1. monoclinic RuAl (Pm): r²SCAN unit cell volume (8 atoms) 109.4 Å³, volume per atom 13.68 Å³
2. CoPt2Al2 (Imm2): EAM (force field) unit cell volume 144.6 Å³, number of atoms in the cell 10
3. orthorhombic Pb₃GeS₄ (Pmn2₁): HSE unit cell volume (Z = 2) 420.1 Å³, volume per atom 26.26 Å³
4. Sr2ZnO3 (Immm): GGA-PBEsol unit cell volume (Z = 2) 171.9 Å³, volume per atom 14.33 Å³
5. monoclinic WMo₂HfTe₈ (Pm): rev-vdW-DF2 unit cell volume 320.6 Å³, number of formula units Z 1
6. LiLaNp2O8 (Cmmm): r²SCAN unit cell volume 353.5 Å³, number of formula units Z 2
7. ZrPdNiGa (F-43m): r²SCAN unit cell volume (16 atoms) 244.7 Å³, volume per atom 15.30 Å³
8. orthorhombic Pb₂SnSTe₂ (Imm2): AM05 unit cell volume (12 atoms) 361.8 Å³, volume per atom 30.15 Å³
9. trigonal In₄Bi (P3̄m1): MACE-MPA-0 (machine-learned potential) unit cell volume 144.2 Å³, number of formula units Z 1
10. CsRbAu2F8 (Imm2): WC unit cell volume 425.9 Å³, number of atoms in the cell 24, volume per atom 17.74 Å³
11. cubic Cs₂Se (Fm3̄m): r²SCAN unit cell volume 603.4 Å³, number of atoms in the cell 12
12. tetragonal RbKCdS₂ (I4̄m2): HSE unit cell volume 314.6 Å³, number of atoms in the cell 10
13. tetragonal HgCu₄S₅ (I4̄): GGA-PBEsol unit cell volume 365.1 Å³, number of atoms in the cell 20, volume per atom 18.25 Å³
14. Mg2TlAl (F-43m): PBEsol+D3(BJ)-ATM unit cell volume (16 atoms) 338.2 Å³
15. hexagonal YZnSn (P6₃/mmc): r²SCAN unit cell volume 277.7 Å³, number of atoms in the cell 12
16. Li2CaSiSe4 (I-4): GGA-PBEsol unit cell volume 408.6 Å³, number of formula units Z 2
17. cubic Zn₃As₂ (Pn3̄m): GGA-PBE unit cell volume (Z = 2) 211.5 Å³
18. Ba3MoS6 (C2/m): r²SCAN unit cell volume 565.2 Å³, number of atoms in the cell 20
19. monoclinic Al₄Ni (C2/m): r²SCAN unit cell volume (Z = 2) 151.7 Å³
20. monoclinic SiGe₇ (Cm): r²SCAN unit cell volume 358.6 Å³, number of formula units Z 2
21. monoclinic CsAuZrF₆ (C2): PET-MAD-S 1.6 (machine-learned potential) unit cell volume (18 atoms) 393.4 Å³
22. tetragonal ordered InAs₀.₅Sb₀.₅ (P4̄m2): r²SCAN unit cell volume 127.2 Å³, number of atoms in the cell 4, volume per atom 31.80 Å³
23. BiAlTeO6 (P-6c2): r²SCAN unit cell volume (18 atoms) 225.2 Å³
24. hexagonal YPdSi (P6̄m2): r²SCAN unit cell volume 58.05 Å³, number of formula units Z 1